VFeSb(100)/NiO(100) / r2SCAN+rVV10 / shortest interatomic distance across the interface: 1.86 Å